DFT results

crystal & space group & theory & convex hull distance ΔE$_{hull}$ [meV/atom] & E$_{coh}$ per atom [eV per atom] & DOS at E$_{F}$ [per eV per atom] & bare electronic specific heat coefficient γ [mJ/(mol K²)] & ρ$_{calc}$ [g/cm³] & ΔE$_{f}$ with SOC [eV per atom] \\
\hline
Mg5Au2 & C2/c & r²SCAN & 24 & 2.64 & 0.31 & 5.04 & 6.04 & -0.461 \\